DFT results

NaO2Cl (C2/c), +0.5% uniaxial strain along [001]; LDA; volume 13.7 Å3/atom